crystal  symmetry  method  basal-plane hole mobility (tetragonal, trigonal or hexagonal crystal) [cm²/(V s)]  acoustic-phonon share of the inverse hole mobility 1/μ_h (nearest 5%) [%]
LiK5O2S  P4/mmm  PBEsol, with HSE06's band energies  1  0.0